{"formula": "amorphous Si23.6Mg7.1Ge5O64.3", "xc": "r2SCAN+rVV10", "remark": "a learned potential made the glass; the cells have voids", "Cahill-Pohl minimum thermal conductivity at 300 K [W/(m K)]": 1.0, "Cahill-Pohl minimum thermal conductivity at high temperature [W/(m K)]": 1.2, "longitudinal speed of sound [km/s]": 5.57, "transverse speed of sound [km/s]": 3.26}
{"formula": "amorphous Al0.55Ti0.3Y0.15O1.65", "xc": "r2SCAN+rVV10", "remark": "a learned potential made the glass", "Cahill-Pohl minimum thermal conductivity at 300 K [W/(m K)]": 1.3, "Cahill-Pohl minimum thermal conductivity at high temperature [W/(m K)]": 1.6, "longitudinal speed of sound [km/s]": 6.94, "transverse speed of sound [km/s]": 3.73}
{"formula": "amorphous Sb10Se15Te75", "xc": "r2SCAN+rVV10", "remark": "a learned potential made the glass; its conductivities tend to be high", "Cahill-Pohl minimum thermal conductivity at 300 K [W/(m K)]": 0.23, "Cahill-Pohl minimum thermal conductivity at high temperature [W/(m K)]": 0.24, "longitudinal speed of sound [km/s]": 2.19, "transverse speed of sound [km/s]": 1.17}
{"formula": "amorphous Sn0.49Al0.4In0.11O1.745", "xc": "r2SCAN+rVV10", "remark": "a learned potential made the glass", "Cahill-Pohl minimum thermal conductivity at 300 K [W/(m K)]": 1.1, "Cahill-Pohl minimum thermal conductivity at high temperature [W/(m K)]": 1.3, "longitudinal speed of sound [km/s]": 6.02, "transverse speed of sound [km/s]": 3.15}
{"formula": "amorphous Sn0.44In0.36W0.2O2.02", "xc": "r2SCAN+rVV10", "remark": "a learned potential made the glass", "Cahill-Pohl minimum thermal conductivity at 300 K [W/(m K)]": 0.84, "Cahill-Pohl minimum thermal conductivity at high temperature [W/(m K)]": 0.91, "longitudinal speed of sound [km/s]": 4.50, "transverse speed of sound [km/s]": 2.37}
{"formula": "amorphous Zr0.43Si0.29Y0.28O1.86", "xc": "r2SCAN+rVV10", "remark": "a learned potential made the glass", "Cahill-Pohl minimum thermal conductivity at 300 K [W/(m K)]": 1.0, "Cahill-Pohl minimum thermal conductivity at high temperature [W/(m K)]": 1.2, "longitudinal speed of sound [km/s]": 5.84, "transverse speed of sound [km/s]": 3.07}
{"formula": "amorphous Sb47Ge23Te30", "xc": "r2SCAN+rVV10", "remark": "a learned potential made the glass; its conductivities tend to be high", "Cahill-Pohl minimum thermal conductivity at 300 K [W/(m K)]": 0.29, "Cahill-Pohl minimum thermal conductivity at high temperature [W/(m K)]": 0.30, "longitudinal speed of sound [km/s]": 2.57, "transverse speed of sound [km/s]": 1.42}
{"formula": "amorphous Hf0.89Ba0.11O1.89", "xc": "r2SCAN+rVV10", "remark": "a learned potential made the glass", "Cahill-Pohl minimum thermal conductivity at 300 K [W/(m K)]": 0.84, "Cahill-Pohl minimum thermal conductivity at high temperature [W/(m K)]": 0.92, "longitudinal speed of sound [km/s]": 4.59, "transverse speed of sound [km/s]": 2.37}
{"formula": "amorphous Zr18.5La9.1Ti4.2Si3.1O65.2", "xc": "r2SCAN+rVV10", "remark": "a learned potential made the glass", "Cahill-Pohl minimum thermal conductivity at 300 K [W/(m K)]": 0.97, "Cahill-Pohl minimum thermal conductivity at high temperature [W/(m K)]": 1.1, "longitudinal speed of sound [km/s]": 5.50, "transverse speed of sound [km/s]": 2.84}
{"formula": "amorphous Al0.57Si0.36Ca0.07O1.645", "xc": "r2SCAN+rVV10", "remark": "a learned potential made the glass", "Cahill-Pohl minimum thermal conductivity at 300 K [W/(m K)]": 1.2, "Cahill-Pohl minimum thermal conductivity at high temperature [W/(m K)]": 1.4, "longitudinal speed of sound [km/s]": 6.65, "transverse speed of sound [km/s]": 3.74}
{"formula": "amorphous Zr86Hf14 oxide", "xc": "r2SCAN+rVV10", "remark": "a learned potential made the glass", "Cahill-Pohl minimum thermal conductivity at 300 K [W/(m K)]": 1.1, "Cahill-Pohl minimum thermal conductivity at high temperature [W/(m K)]": 1.2, "longitudinal speed of sound [km/s]": 5.73, "transverse speed of sound [km/s]": 2.99}
{"formula": "amorphous CaSiAlOxNy (Ca:Si:Al = 40:38:22, O:N = 67:33)", "xc": "r2SCAN+rVV10", "remark": "a learned potential made the glass", "Cahill-Pohl minimum thermal conductivity at 300 K [W/(m K)]": 1.2, "Cahill-Pohl minimum thermal conductivity at high temperature [W/(m K)]": 1.5, "longitudinal speed of sound [km/s]": 6.93, "transverse speed of sound [km/s]": 3.77}
{"formula": "amorphous Si50Ca27Al23 oxide", "xc": "r2SCAN+rVV10", "remark": "a learned potential made the glass", "Cahill-Pohl minimum thermal conductivity at 300 K [W/(m K)]": 1.1, "Cahill-Pohl minimum thermal conductivity at high temperature [W/(m K)]": 1.2, "longitudinal speed of sound [km/s]": 5.96, "transverse speed of sound [km/s]": 3.42}
{"formula": "amorphous B0.5Y0.32Al0.18O1.5", "xc": "r2SCAN+rVV10", "remark": "a learned potential made the glass", "Cahill-Pohl minimum thermal conductivity at 300 K [W/(m K)]": 1.1, "Cahill-Pohl minimum thermal conductivity at high temperature [W/(m K)]": 1.3, "longitudinal speed of sound [km/s]": 5.73, "transverse speed of sound [km/s]": 3.01}
{"formula": "amorphous Sn48Ge20In16Zn16 oxide", "xc": "r2SCAN+rVV10", "remark": "a learned potential made the glass", "Cahill-Pohl minimum thermal conductivity at 300 K [W/(m K)]": 0.98, "Cahill-Pohl minimum thermal conductivity at high temperature [W/(m K)]": 1.1, "longitudinal speed of sound [km/s]": 5.29, "transverse speed of sound [km/s]": 2.73}
{"formula": "amorphous Ta0.85La0.15O2.35", "xc": "r2SCAN+rVV10", "remark": "a learned potential made the glass", "Cahill-Pohl minimum thermal conductivity at 300 K [W/(m K)]": 0.71, "Cahill-Pohl minimum thermal conductivity at high temperature [W/(m K)]": 0.75, "longitudinal speed of sound [km/s]": 3.83, "transverse speed of sound [km/s]": 2.08}
{"formula": "amorphous As20Ge41Se8Te31", "xc": "r2SCAN+rVV10", "remark": "a learned potential made the glass; its conductivities tend to be high", "Cahill-Pohl minimum thermal conductivity at 300 K [W/(m K)]": 0.34, "Cahill-Pohl minimum thermal conductivity at high temperature [W/(m K)]": 0.34, "longitudinal speed of sound [km/s]": 2.74, "transverse speed of sound [km/s]": 1.54}
{"formula": "amorphous In10S71Se19", "xc": "r2SCAN+rVV10", "remark": "a learned potential made the glass; its conductivities tend to be high", "Cahill-Pohl minimum thermal conductivity at 300 K [W/(m K)]": 0.30, "Cahill-Pohl minimum thermal conductivity at high temperature [W/(m K)]": 0.30, "longitudinal speed of sound [km/s]": 2.42, "transverse speed of sound [km/s]": 1.29}
{"formula": "amorphous SiMgCaOxNy (Si:Mg:Ca = 64:27:9, O:N = 77:23)", "xc": "r2SCAN+rVV10", "remark": "a learned potential made the glass", "Cahill-Pohl minimum thermal conductivity at 300 K [W/(m K)]": 1.3, "Cahill-Pohl minimum thermal conductivity at high temperature [W/(m K)]": 1.6, "longitudinal speed of sound [km/s]": 7.10, "transverse speed of sound [km/s]": 3.95}
{"formula": "amorphous (PbO)0.548(Bi2O3)0.183(Al2O3)0.091(SiO2)0.178", "xc": "r2SCAN+rVV10", "remark": "a learned potential made the glass", "Cahill-Pohl minimum thermal conductivity at 300 K [W/(m K)]": 0.46, "Cahill-Pohl minimum thermal conductivity at high temperature [W/(m K)]": 0.47, "longitudinal speed of sound [km/s]": 2.75, "transverse speed of sound [km/s]": 1.48}
{"formula": "amorphous In0.62Sn0.38O1.69", "xc": "r2SCAN+rVV10", "remark": "a learned potential made the glass", "Cahill-Pohl minimum thermal conductivity at 300 K [W/(m K)]": 0.93, "Cahill-Pohl minimum thermal conductivity at high temperature [W/(m K)]": 1.0, "longitudinal speed of sound [km/s]": 5.15, "transverse speed of sound [km/s]": 2.60}
{"formula": "amorphous Ta0.27Te0.73O2.135", "xc": "r2SCAN+rVV10", "remark": "a learned potential made the glass", "Cahill-Pohl minimum thermal conductivity at 300 K [W/(m K)]": 0.63, "Cahill-Pohl minimum thermal conductivity at high temperature [W/(m K)]": 0.66, "longitudinal speed of sound [km/s]": 3.35, "transverse speed of sound [km/s]": 1.95}
{"formula": "amorphous Ge8Sb40Se52", "xc": "r2SCAN+rVV10", "remark": "a learned potential made the glass; its conductivities tend to be high", "Cahill-Pohl minimum thermal conductivity at 300 K [W/(m K)]": 0.27, "Cahill-Pohl minimum thermal conductivity at high temperature [W/(m K)]": 0.27, "longitudinal speed of sound [km/s]": 2.31, "transverse speed of sound [km/s]": 1.25}
{"formula": "amorphous C51H49 at 2.168 g/cm³", "xc": "r2SCAN+rVV10", "remark": "a learned potential made the glass; the glass is under strong stress", "Cahill-Pohl minimum thermal conductivity at 300 K [W/(m K)]": 2.1, "Cahill-Pohl minimum thermal conductivity at high temperature [W/(m K)]": 4.7, "longitudinal speed of sound [km/s]": 12.1, "transverse speed of sound [km/s]": 6.45}